We ran r2SCAN on the (10-13) surface of In2AlF9 (P321) and found that its surface ionisation energy is 8.84 eV.
We ran r2SCAN+rVV10 shifted to the HSE06 gap on triclinic C$_{13}$H$_9$BrN$_2$ (P-1) and found that its calculated excess of the optical onset over the energy gap is 0.00 eV, its direct optical absorption onset E$_{onset}$ at 10 μm⁻¹ is 2.38 eV, its direct optical absorption coefficient α at λ = 589 nm is 0.00 per μm and its ideal solar cell efficiency for a 0.5 μm thick absorber with direct absorption only is 16.2 %.
We ran r2SCAN on monoclinic BaLa$_4$O$_6$ (C2/m) and found that its average volume per atom is 17.9 Å³/atom.
When monoclinic La$_4$Ru$_2$Ag$_3$ (C2/c) is calculated with r2SCAN, the mean La Bader volume is 25.1 Å^3, the mean Ru Bader volume is 24.8 Å^3 and the mean Ag Bader volume is 29.0 Å^3.
When trigonal CsNaHfF$_6$ (P-31c) is calculated with HSE06, the calculated energy band gap is 8.96 eV.
When hexagonal ScTc$_2$ (P6$_3$/mmc) is calculated with r2SCAN, the average volume per atom is 16.8 Å³/atom.
When LaCoH4 (Cmcm) is calculated with r2SCAN, the net magnetic moment μ is 0.00 μB/atom.
When tetragonal NbNi$_2$Al (P4/mmm) is calculated with PBEsol, the density of states within about 0.2 eV of the Fermi energy is 0.697 states/eV per atom, the avg. Fermi velocity v$_F$ is 4.222 10⁵ m/s, the G$_{VRH}$ is 86.21 GPa, the isotropic Young's modulus in the Voigt–Reuss–Hill (VRH) scheme is 225.3 GPa, the C11 is 273.9 GPa and the C12 is 146.8 GPa.
When a film of hexagonal Cr$_2$AlC(0001) on orthorhombic YGe(010), coincidence cell 3 is calculated with r2SCAN+rVV10, the interfacial work of separation is 3.65 J/m^2, the minimum distance across the interface d$_{min}$ is 2.37 angstrom and the CPD is 0.323 eV.
When tetragonal LiInF$_2$ (I4/mcm) is calculated with r2SCAN+rVV10, the shear modulus μ is 27 GPa and the tensile modulus is 72 GPa.
When tetragonal La$_2$MgRh$_5$B$_2$ (P4/mbm) is calculated with r2SCAN, the real part of the dielectric constant at a wavelength of 633 nm is 3.0 and the imaginary relative permittivity (2nk) at 633 nm is 16.
We ran r2SCAN on tetragonal SrMgCuSn$_2$ (I-4m2) and found that its mean Bader effective charge Q$_B$ of Sr is 1.39 e, its mean Bader effective charge Q$_B$ of Mg is 1.51 e, its mean Bader effective charge Q$_B$ of Cu is -0.34 e and its mean Bader effective charge Q$_B$ of Sn is -1.28 e.
When orthorhombic La$_2$SiO$_4$Se (Pbcm) is calculated with r2SCAN, the average La vibrational frequency ω$_{av}$ is 126 cm-1, the average Si vibrational frequency ω$_{av}$ is 580 cm-1, the average O vibrational frequency ω$_{av}$ is 464 cm-1 and the average Se vibrational frequency ω$_{av}$ is 117 cm-1.
We ran r2SCAN on tetragonal ZrTi$_2$Pd$_4$Sb$_4$ (I-42m) and found that its magnitude of C$_Q$(Ti) is 1.89 MHz and its position of the highest-frequency peak in the titanium NQR spectrum is 0.405 MHz.
When SrPt2Ga4 (Pnma) is calculated with r2SCAN, the density of states at the Fermi energy is 0.37 per eV per atom.
We ran r2SCAN on cubic Ca$_4$Ga$_6$O$_{13}$ (I-43m) (on the lattice of Ca4Al6O13) and found that its lowest zone-center optical phonon frequency (negative if imaginary) is -69.81 cm-1.